Ca2Sc2CBi2 (I4/mmm) by r2SCAN meta-GGA => energy above hull 0.0 meV/atom, cohesive energy 4.46 eV/atom, states at Fermi level 0.03 per eV per atom, unenhanced Sommerfeld coefficient 0.49 mJ/(mol K²), density 5.84 g/cm³, formation energy with spin-orbit coupling -0.957 eV/atom
Sc2Au3Zn5 (Cmc21, no. 36) by r2SCAN meta-GGA => energy above hull 41 meV/atom, cohesive energy 3.03 eV/atom, states at Fermi level 0.38 per eV per atom, unenhanced Sommerfeld coefficient 9.0 mJ/(mol K²), density 9.71 g/cm³, formation energy with spin-orbit coupling -0.480 eV/atom
Y2Pd3AlGe4 (P-4m2) by r2SCAN meta-GGA => energy above hull 52 meV/atom, cohesive energy 4.74 eV/atom, states at Fermi level 0.21 per eV per atom, unenhanced Sommerfeld coefficient 5.0 mJ/(mol K²), density 7.42 g/cm³
NiPdBi2 (P-3m1, no. 164) by r2SCAN meta-GGA => energy above hull 30 meV/atom, cohesive energy 3.46 eV/atom, states at Fermi level 0.57 per eV per atom, unenhanced Sommerfeld coefficient 5.36 mJ/(mol K²), density 11.56 g/cm³, formation energy with spin-orbit coupling -0.070 eV/atom
Zr3AlC (Pm-3m, no. 221) by r2SCAN meta-GGA => energy above hull 79 meV/atom, cohesive energy 6.26 eV/atom, states at Fermi level 0.41 per eV per atom, unenhanced Sommerfeld coefficient 4.80 mJ/(mol K²), density 5.63 g/cm³
YScAu2Ge2 (P3m1, no. 156) by r2SCAN meta-GGA => energy above hull 3 meV/atom, cohesive energy 4.64 eV/atom, states at Fermi level 0.14 per eV per atom, unenhanced Sommerfeld coefficient 1.98 mJ/(mol K²), density 9.42 g/cm³, formation energy with spin-orbit coupling -0.873 eV/atom
BiCrTe2 (R-3m, no. 166) by r2SCAN+rVV10 => energy above hull 106 meV/atom, cohesive energy 3.06 eV/atom, states at Fermi level 0.28 per eV per atom, unenhanced Sommerfeld coefficient 2.64 mJ/(mol K²), density 7.28 g/cm³, formation energy with spin-orbit coupling -0.250 eV/atom
CaPt2Al3 (C2/m, no. 12) by r2SCAN meta-GGA => energy above hull 65 meV/atom, cohesive energy 5.01 eV/atom, states at Fermi level 0.40 per eV per atom, unenhanced Sommerfeld coefficient 5.64 mJ/(mol K²), density 7.40 g/cm³, formation energy with spin-orbit coupling -0.961 eV/atom